| compound | space group | theory | result |
|---|---|---|---|
| Ti3Cu2Zn | P4/mmm | PBEsol+DMFT | Sommerfeld constant 43.458 mJ/(mol K²) |
| Tl3SbO7 | Cmcm | DFT-r2SCAN | hull distance 5 meV atom⁻¹; cohesive energy (E_coh) 3.64 eV atom⁻¹; DOS at EF 0.03 per eV per atom; band-structure Sommerfeld coefficient γ_band 0.8 mJ/(mol K²); calculated density 9.63 g/cm^3; formation enthalpy with spin-orbit coupling -0.997 eV atom⁻¹ |